DFT results

With HSE06+D3, we obtain for Y2CoSnO6 (P21/c) a computed energy gap of 4.44 eV.